## hexagonal CoAl2TiO6 [P63mc]
r2SCAN+U results
net moment per formula unit: 0.00 μB

## rhombohedral CdInAsS [R3m]
r2SCAN+rVV10 results
net moment per formula unit: 0.00 μB